{"formula": "Ca8ZnGa2", "sg": "C2/m, #12", "xc": "DFT (r2SCAN)", "real dielectric function ε1(633 nm)": -5.6, "absorptive part ε2 of the complex permittivity for 633 nm light": 12}
{"formula": "WO3 (010) surface", "sg": "Pbcm, #57", "case": "a half layer of O termination above a half layer of O and W, from the bulk band edges", "observed": "WO3 (P21/c): surface electron affinity 6.4 eV", "xc": "DFT (r2SCAN)", "surface electron affinity [eV]": 6.06}
{"formula": "Y3C2Sb", "sg": "P63/mmc, #194", "xc": "DFT (r2SCAN)", "μ_0M_s [T]": 0.039, "spin polarization P at the Fermi energy [%]": -71}
{"formula": "K2Li4SbAs", "sg": "Pmm2", "case": "+0.75% biaxial strain in the (001) plane", "xc": "DFT-PBEsol", "volume per atom [Å³ per atom]": 25.2}
{"formula": "MnCo4Al2In", "sg": "Pmmm, #47", "xc": "AM05", "remark": "doubtful: it includes the strain energy of another functional's geometry", "formation energy from the elements [eV per atom]": -0.23}
{"formula": "AgTaO2(SeO3)", "sg": "Pbcm", "xc": "r2SCAN shifted to the HSE06 gap", "n (E ∥ a, λ = 589 nm)": 2.09, "refractive index along the b axis at 589 nm": 2.05, "c-axis refractive index at 589 nm": 2.10}
{"formula": "TlSc2I6", "sg": "C2/m, #12", "xc": "r2SCAN+rVV10", "energy separation to the next valence band of the same spin [eV]": 2.01}
{"formula": "La3AlTe6", "sg": "Cmc21, #36", "xc": "r2SCAN+rVV10", "elastic stiffness constant C11 [GPa]": 75.3, "elastic stiffness constant C12 [GPa]": 27.5, "elastic stiffness constant C13 [GPa]": 28.7, "elastic stiffness constant C22 [GPa]": 64.7, "elastic stiffness constant C23 [GPa]": 22.5, "elastic stiffness constant C33 [GPa]": 67.8}
{"formula": "Li2Mn3GaO8", "sg": "C2/m", "xc": "r2SCAN+U", "conduction-band effective mass at 21° from the normal to the (001) plane [m0]": 1.4, "electron effective mass along b [m0]": 1.7, "conduction-band effective mass along the [10−1] axis [m0]": 4.4}
{"formula": "Pnnm RuSb2(010) on P63/mmc MoTe2(0001), fit 2", "xc": "r2SCAN+rVV10", "work of separation per unit area [J m⁻²]": 0.403, "shortest interatomic distance across the interface [Å]": 3.45, "interface dipole potential [eV]": 0.160}
{"formula": "NiPd3Cu2", "sg": "P4/mmm, #123", "case": "double counting: fixed, bands: r2scan, kelvin: 600", "xc": "r2SCAN+DMFT at 600 K with a fixed double counting", "magnetic-ion character at the poorer band edge in DMFT, set to 0 if gapless or if a wide band determines the gap [%]": 0.00}
{"formula": "Y4S", "sg": "R-3m, #166", "xc": "MACE-MPA-0 (machine-learned potential)", "volume per atom [Å³ per atom]": 28.9}